First-principles data

Ga<sub>4</sub>V<sub>3</sub>Ti<sub>9</sub> (R32) was studied in PBEsol, where its total spin moment per formula unit equals 0.00 μB.

Ru<sub>2</sub>MgSb (Fm-3m) was studied in r2SCAN+rVV10, where its magnetic moment per formula unit equals 0.00 μB.